Computed values

SmCd2 (P6/mmm) / r2SCAN / field gradient Vzz (Cd): 13.5 ×10²¹ V/m² / field gradient's asymmetry (Cd): 0.00
Co2Ga3 (P-3m1) / r2SCAN / field gradient Vzz (Co): 0.43 ×10²¹ V/m² / field gradient's asymmetry (Co): 0.00 / quadrupole coupling size (Co): 4.34 MHz / highest NQR line (Co): 0.930 MHz
TiRhIrIn (I-4m2) / r2SCAN / field gradient Vzz (Ti): -0.62 ×10²¹ V/m² / field gradient's asymmetry (Ti): 0.00 / quadrupole coupling size (Ti): 3.69 MHz / highest NQR line (Ti): 0.791 MHz / field gradient's asymmetry (Rh): 0.00
Zr4CoIr (I422) / r2SCAN / field gradient Vzz (Zr): 9.67 ×10²¹ V/m² / field gradient's asymmetry (Zr): 0.88 / quadrupole coupling size (Zr): 41.1 MHz / highest NQR line (Zr): 11.1 MHz / field gradient Vzz (Co): -3.48 ×10²¹ V/m² / field gradient's asymmetry (Co): 0.13
Mg6Pd3Ag (P2_1/m) / r2SCAN / field gradient Vzz (Ag): 0.81 ×10²¹ V/m² / field gradient's asymmetry (Ag): 0.21
Ba2InPbP (P2_1/m) / r2SCAN+rVV10 / field gradient Vzz (In): 21.0 ×10²¹ V/m² / field gradient's asymmetry (In): 0.34 / quadrupole coupling size (In): 391 MHz / highest NQR line (In): 64.6 MHz / field gradient Vzz (Pb): -20.8 ×10²¹ V/m² / field gradient's asymmetry (Pb): 0.47
perovskite-type SmRh3B / r2SCAN / field gradient Vzz (Sm): 0.00 ×10²¹ V/m² / field gradient Vzz (Rh): -4.24 ×10²¹ V/m² / field gradient's asymmetry (Rh): 0.00 / field gradient Vzz (B): 0.00 ×10²¹ V/m²
Mg2CuGa2 (C2/m) / r2SCAN / field gradient Vzz (Cu): 2.27 ×10²¹ V/m² / field gradient's asymmetry (Cu): 0.35 / quadrupole coupling size (Cu): 12.1 MHz / highest NQR line (Cu): 6.16 MHz